crystal	space group	theory	result
NiHfSi	F-43m	PBEsol	minimum optical phonon frequency ω_min at the Γ point (imaginary modes negative) 245.5 cm^-1; isotropic average of the lattice thermal conductivity tensor at 300 K 31.89 W/m·K; average lattice thermal conductivity of the isotopically pure crystal at 300 K 32.39 W/m·K
AgBiS2	R-3m	PBEsol	minimum optical phonon frequency ω_min at the Γ point (imaginary modes negative) 69.53 cm^-1